Calculated properties

[r2SCAN+rVV10] copper manganese oxide Cu3Mn2O6 in C2/m: maximum local moment m_max = 3.19 μB, magnetic polarization J = 0.52 T, absolute spin polarisation at the Fermi level = 100 %, magnetic energy difference ΔE = E_other − EFM (lowest-energy other order) = 5 meV per magnetic atom
[HSE06] Mn3SeS2 in Immm: net magnetic moment μ = 0.0 μB per atom
[PBE] zinc selenite (ZnSeO3) in Pnma: mass density = 5.30 g/cm^3, E_hull (compound itself excluded from the hull) = 65 meV per atom, cohesive energy per atom = 3.63 eV/atom; vs measured: ZnSeO3 (α): density = 3.94 g/cm³
[r2SCAN] lithium aluminum phosphide Li3AlP2 in Ibam: net magnetic moment μ = 0.0 μB per atom